MgAgAu14 (space group No. 123) was studied in DFT (r2SCAN), where its product of resistivity and electron mean free path along the least favourable axis equals 11.0 ×10⁻¹⁶ Ω m².
BaRhGe (space group No. 129) was studied in r2SCAN+rVV10, where its product of resistivity and electron mean free path along the least favourable axis equals 69.8 ×10⁻¹⁶ Ω m² and its transport spin polarization Pt equals -16 %.